First-principles data

Formula, Symmetry, Functional, Remark, Highest phonon wavenumber at q = 0 (without LO–TO splitting) [cm⁻¹]
GaCuPdMg, "F-43m, cubic", MACE-MPA-0 (machine-learned potential), without LO-TO splitting, 258
Ge2Hg2S3Te, "Cm, monoclinic", PET-MAD-S 1.6 (machine-learned potential), without LO-TO splitting, 287